Simulation summary

- C<sub>51</sub>H<sub>49</sub> glass (mass density 2.213 g cm⁻³): r2SCAN+rVV10 (remark: a learned potential made the glass; the glass is under strong stress) system pressure 27.3 GPa
- B<sub>37</sub>C<sub>8</sub>H<sub>30</sub>N<sub>25</sub> glass (mass density 2.038 g cm⁻³): r2SCAN+rVV10 (remark: a learned potential made the glass) system pressure 4.8 GPa
- B<sub>46</sub>C<sub>15</sub>H<sub>29</sub>N<sub>10</sub> glass (mass density 2.484 g cm⁻³): r2SCAN+rVV10 (remark: a learned potential made the glass; the glass is under strong stress) system pressure 25.1 GPa
- C<sub>27</sub>H<sub>32</sub>Si<sub>41</sub> glass (mass density 2.045 g cm⁻³): r2SCAN+rVV10 (remark: a learned potential made the glass; the alloy has partly unmixed) system pressure -1.7 GPa
- B<sub>80</sub>C<sub>20</sub> glass (mass density 1.972 g cm⁻³): r2SCAN+rVV10 (remark: a learned potential made the glass) system pressure -7.0 GPa
- B<sub>33</sub>H<sub>21</sub>Si<sub>46</sub> glass (mass density 2.183 g cm⁻³): r2SCAN+rVV10 (remark: a learned potential made the glass) system pressure 2.4 GPa
- an amorphous solid of 66.7% C, 33.3% H by atoms, at 1.8 g/cm³: r2SCAN+rVV10 (remark: a learned potential made the glass) system pressure 1.6 GPa